Calculated properties

Task: estimate the r²SCAN result for SiY2Zn3 (Pmm2).
Answer: plasma frequency 4.26 eV, rms Fermi velocity 5.09 ×10⁵ m/s, resistivity times mean free path 14.8 ×10⁻¹⁶ Ω m², lowest plasma frequency 3.65 eV, highest plasma frequency 4.77 eV and resistivity times mean free path along best axis 11.3 ×10⁻¹⁶ Ω m²

Q: What does r²SCAN give for AgAu3Ba6 (P21/m)?
A: The mean Bader charge (Ba) is 1.07 e, the mean Bader charge (Ag) is -1.44 e and the mean Bader charge (Au) is -1.65 e.

Q: What does r²SCAN give for Ga2LaMg2Pd2 (R-3m)?
A: The field gradient Vzz (La) is -3.04 ×10²¹ V/m², the field gradient's asymmetry (La) is 0.00, the quadrupole coupling size (La) is 15.2 MHz, the highest NQR line (La) is 3.25 MHz, the field gradient Vzz (Mg) is 0.10 ×10²¹ V/m² and the field gradient's asymmetry (Mg) is 0.00.

Q: What does r2SCAN+D3(BJ) give for C4H12P10S8 (P-1)?
A: The volume is 16.4 Å³ per atom.